Computed values

Calculations on Ru₄Zn₂SnGe (100) (P4/mmm, #123) with r2SCAN+rVV10 yield a surface energy of 2.0 J/m2.
Calculations on CaMgLa₂ (110) (P4mm, #99) (d_slab = 13.0 Å) with PBEsol yield a surface energy of 0.7 J/m2.